First-principles data

[r2SCAN] TiZrBaO5 in C2/c, #15: ⟨d⟩ from the Ti site to its 4 NNs = 1.830 Å